Task: estimate the r2SCAN meta-GGA result for CuMnF4 (Cc).
Answer: mass density 4.46 g/cc, cohesive energy E_c 4.14 eV atom⁻¹ and electronic DOS g(E_F) 0.15 per eV per atom

Task: estimate the r2SCAN meta-GGA result for orthorhombic HfS₄V₂ (Pmna).
Answer: mass density 5.34 g/cc, formation energy ΔE_cp relative to the most competing phases 17 meV per atom and cohesive energy E_c 5.45 eV atom⁻¹

Task: estimate the DFT (PBE) result for MoSi2-type Al₂Fe.
Answer: mass density 4.75 g/cc, formation energy ΔE_cp relative to the most competing phases -26 meV per atom, cohesive energy E_c 4.28 eV atom⁻¹ and electronic DOS g(E_F) 0.04 per eV per atom

Q: What does r2SCAN+rVV10 give for trigonal B₂O₆W (P-3)?
A: The mass density is 5.03 g/cc, the formation energy ΔE_cp relative to the most competing phases is 111 meV per atom and the cohesive energy E_c is 6.59 eV atom⁻¹.

Q: What does r2SCAN meta-GGA give for Y5In2As (Cmcm)?
A: The mass density is 5.62 g/cc, the formation energy ΔE_cp relative to the most competing phases is 33 meV per atom, the cohesive energy E_c is 4.33 eV atom⁻¹ and the electronic DOS g(E_F) is 0.54 per eV per atom.

As measured, NaO3V (Pnma) has a density of 2.92 g/cm³ (β, metamunirite, calculated from unit cell, X-ray).
Q: What does DFT (PBE) give for orthorhombic NaO₃V (Pnma)?
A: The mass density is 2.65 g/cc, the formation energy ΔE_cp relative to the most competing phases is 27 meV per atom and the cohesive energy E_c is 5.47 eV atom⁻¹.

Q: What does r2SCAN meta-GGA give for cubic Ca₂N (Fd-3m)?
A: The mass density is 2.26 g/cc, the formation energy ΔE_cp relative to the most competing phases is 17 meV per atom, the cohesive energy E_c is 3.87 eV atom⁻¹ and the electronic DOS g(E_F) is 0.06 per eV per atom.

Experiment gives ReSi (P213) a density of 13.07 g/cm³ (FeSi type).
Task: estimate the r2SCAN meta-GGA result for cubic ReSi (P2₁3).
Answer: mass density 13.13 g/cc, formation energy ΔE_cp relative to the most competing phases 52 meV per atom, cohesive energy E_c 6.40 eV atom⁻¹ and electronic DOS g(E_F) 0.62 per eV per atom

Q: What does r2SCAN+U give for triclinic F₆FeZr (P-1)?
A: The mass density is 3.51 g/cc and the formation energy ΔE_cp relative to the most competing phases is 20 meV per atom.

Q: What does r2SCAN meta-GGA give for tetragonal Au₂C₄N₄Pb (P4/mmm)?
A: The mass density is 5.96 g/cc, the formation energy ΔE_cp relative to the most competing phases is 340 meV per atom and the cohesive energy E_c is 5.07 eV atom⁻¹.

Task: estimate the r2SCAN+rVV10 result for rhombohedral CrO₃Ti (R-3).
Answer: mass density 4.91 g/cc, formation energy ΔE_cp relative to the most competing phases 24 meV per atom and cohesive energy E_c 6.28 eV atom⁻¹

Q: What does DFT (PBE) give for W2Fe3Ni (P63/mmc)?
A: The mass density is 13.30 g/cc, the formation energy ΔE_cp relative to the most competing phases is 27 meV per atom, the cohesive energy E_c is 6.07 eV atom⁻¹ and the electronic DOS g(E_F) is 0.81 per eV per atom.

Task: estimate the r2SCAN meta-GGA result for hexagonal Al₅Ba₅Pb (P-6m2).
Answer: mass density 4.74 g/cc, formation energy ΔE_cp relative to the most competing phases -17 meV per atom, cohesive energy E_c 3.25 eV atom⁻¹ and electronic DOS g(E_F) 0.33 per eV per atom

Task: estimate the r2SCAN+U result for monoclinic BeMnO₄Si (Cc).
Answer: mass density 3.39 g/cc

Task: estimate the r2SCAN+U result for LaMn2AsF4 (P3m1).
Answer: mass density 4.70 g/cc and formation energy ΔE_cp relative to the most competing phases 164 meV per atom

Task: estimate the r2SCAN+rVV10 result for tetragonal Cd₂Se₄Sn (P-42m).
Answer: mass density 5.44 g/cc, formation energy ΔE_cp relative to the most competing phases 27 meV per atom and cohesive energy E_c 3.00 eV atom⁻¹